{"formula": "Ca2Ru4B2Sn3Si", "sg": "I4mm", "xc": "PET-OMat-S (machine-learned potential)", "volume of the conventional unit cell [Å³]": 428.8, "number of formula units Z": 2}
{"formula": "Zn3Ni2Mg", "sg": "P6/mmm, No. 191", "xc": "rev-vdW-DF2", "unit-cell volume [Å³]": 86.19, "number of formula units Z": 1, "volume per atom [Å³]": 14.36}
{"formula": "Al4SiC2", "sg": "Fd-3m", "xc": "r2SCAN", "unit cell volume [Å³]": 777.8, "number of atoms in the cell": 56}
{"formula": "Ag2Rh2Ca3SrN2", "sg": "Fmmm, No. 69", "xc": "HSE06", "unit cell volume [Å³]": 806.3, "number of formula units Z": 4}
{"formula": "GaPt2TiSr", "sg": "I-4m2, No. 119", "xc": "PET-OMAD-S (machine-learned potential)", "cell volume V [Å³]": 197.3, "number of formula units Z": 2}
{"formula": "BiGa", "sg": "I4/m, No. 87", "xc": "r2SCAN", "unit cell volume [Å³]": 418.0, "number of atoms in the cell": 16, "volume per atom [Å³]": 26.13}
{"formula": "ZnBe2Cl6", "sg": "C222, No. 21", "xc": "SevenNet-l3i5 (machine-learned potential)", "volume of the unit cell [Å³]": 517.4, "number of atoms in the cell": 18}
{"formula": "ZnMn", "sg": "Pm-3m, No. 221", "xc": "PET-OMat-S (machine-learned potential)", "remark": "not the ground state", "unit cell volume [Å³]": 27.22, "number of formula units Z": 1, "volume per atom [Å³]": 13.61}
{"formula": "ordered Ga0.5Al0.5N", "sg": "Cm, No. 8", "xc": "PBE", "conventional cell volume (16 atoms) [Å³]": 179.4, "volume per atom [Å³]": 11.21}
{"formula": "1T-PtS2", "sg": "P-3m1, No. 164", "xc": "LDA", "remark": "doubtful: it relaxed to a cell whose proportions differ from the given one's by over 8%", "conventional cell volume [Å³]": 49.47, "number of formula units Z": 1}
{"formula": "Rb2Se", "sg": "Fdd2, No. 43", "xc": "PBEsol+D3", "volume of the conventional unit cell (24 atoms) [Å³]": 936.9, "volume per atom [Å³]": 39.04}
{"formula": "RbSbO3", "sg": "Pm-3m, No. 221", "xc": "r2SCANh", "unit cell volume [Å³]": 64.15, "number of atoms in the cell": 5}
{"formula": "Ga6NP4As", "sg": "P3m1", "xc": "HSE06", "conventional cell volume (12 atoms) [Å³]": 230.8, "volume per atom [Å³]": 19.24}
{"formula": "BaTaO3", "sg": "Pm-3m", "xc": "LAK", "conventional cell volume (5 atoms) [Å³]": 71.11}
{"formula": "SnGe", "sg": "P63mc", "xc": "r2SCAN", "unit cell volume [Å³]": 114.9, "number of atoms in the cell": 4}
{"formula": "Al9IrMo2", "sg": "P312, No. 149", "xc": "r2SCAN", "unit-cell volume [Å³]": 179.0, "number of formula units Z": 1}
{"formula": "Ba2LiAgHfS5", "sg": "P-1", "xc": "PET-OMat-S+D3(BJ) (machine-learned potential)", "cell volume V (20 atoms) [Å³]": 465.6}
{"formula": "Ni2FeMn", "sg": "Pmmm, No. 47", "xc": "PBEsol", "cell volume [Å³]": 43.62, "number of atoms in the cell": 4}
{"formula": "A15 IrNb3", "xc": "LDA", "cell volume (8 atoms) [Å³]": 131.6}
{"formula": "CaWO4", "sg": "I41/a", "xc": "r2SCAN", "unit cell volume (24 atoms) [Å³]": 311.7, "volume per atom [Å³]": 12.99}
{"formula": "VAlN2H", "sg": "P-6m2, No. 187", "xc": "PBEsol", "volume of the unit cell [Å³]": 43.97, "number of formula units Z": 1, "volume per atom [Å³]": 8.795}
{"formula": "In2Ni6C", "sg": "Fm-3m, No. 225", "xc": "PBEsol", "unit cell volume (36 atoms) [Å³]": 420.2}
{"formula": "Sn2GaNiAg2La3", "sg": "Amm2, No. 38", "xc": "r2SCAN", "unit cell volume (18 atoms) [Å³]": 432.6, "volume per atom [Å³]": 24.03}
{"formula": "La2NiMnS6", "sg": "Fm-3m", "xc": "PBEsol", "cell volume V [Å³]": 736.6, "number of atoms in the cell": 40}
{"formula": "SrCu2S2", "sg": "I4/mmm", "xc": "LDA", "volume of the unit cell [Å³]": 167.4, "number of atoms in the cell": 10, "volume per atom [Å³]": 16.74}
{"formula": "RbC2N2Br", "sg": "C2/m, No. 12", "xc": "WC", "cell volume [Å³]": 352.0, "number of formula units Z": 2}
{"formula": "ScY4", "sg": "I4/m, No. 87", "xc": "PET-MAD-S 1.6 (machine-learned potential)", "unit-cell volume [Å³]": 315.0, "number of atoms in the cell": 10}
{"formula": "SnPdAuIn", "sg": "P3m1, No. 156", "xc": "SevenNet-l3i5 (machine-learned potential)", "cell volume [Å³]": 88.33, "number of atoms in the cell": 4, "volume per atom [Å³]": 22.08}
{"formula": "Co5Mn6Cr", "sg": "Cmmm, No. 65", "xc": "r2SCAN", "unit-cell volume (24 atoms) [Å³]": 284.2}
{"formula": "Ba5C24F8", "sg": "P-3", "xc": "r2SCAN", "unit cell volume (37 atoms) [Å³]": 484.0}
{"formula": "Al2ScIn3N6", "sg": "P31m, No. 157", "xc": "PBEsol", "conventional cell volume [Å³]": 161.8, "number of atoms in the cell": 12, "volume per atom [Å³]": 13.48}
{"formula": "Ti2CN", "sg": "P4/mmm, No. 123", "xc": "GFN1-xTB (tight binding)", "volume of the unit cell (4 atoms) [Å³]": 38.06, "volume per atom [Å³]": 9.515}